DFT results

We ran mBEEF on Fe2La2O3S2 [I4/mmm, tetragonal] (remark: other calculations of this phase find no net moment) and found that its net magnetic moment per formula unit is 8.00 μB.
We ran BEEF-vdW on Co2TiSi [Fm-3m] and found that its magnetic moment per formula unit is 2.0 μB.
We ran PBE on Be2F7In [C2, monoclinic] and found that its net magnetic moment is 0.00 μB per formula unit.
When Co2Ni2PtSi3 [Pm] is calculated with RPBE (remark: another spin order may be lower), the net magnetic moment per formula unit is 1.56 μB.
When Fe5P3Th [Pnma, orthorhombic] is calculated with r2SCAN, the net moment per formula unit is 11.94 μB.
When Co3Fe2Pt3 [P-4m2, tetragonal] is calculated with PBE (remark: another spin order may be lower), the total magnetic moment is 11.98 μB per formula unit.
When Ba10Ni5O17 [Immm, orthorhombic] is calculated with r2SCAN (remark: the magnetic order is undecided), the net moment is 4.68 μB per formula unit.
We ran r2SCAN on AlGaO3 [Pna21, orthorhombic] and found that its total spin moment is 0.00 μB per formula unit.
When ClSbTe [P3m1, trigonal] is calculated with r2SCAN, the magnetic moment per formula unit is 0.00 μB.
When Sr4Ir2O9 [P-3m1] is calculated with r2SCAN (remark: the magnetic order is undecided), the magnetic moment is 4.00 μB/formula unit.
We ran r2SCAN+rVV10 on barium superoxide [R-3m, rhombohedral] and found that its magnetic moment is 2.0 μB/formula unit.
When AlFeO6Sc2 [P-6m2, hexagonal] is calculated with HSE06, the total magnetic moment per formula unit is 0.00 μB.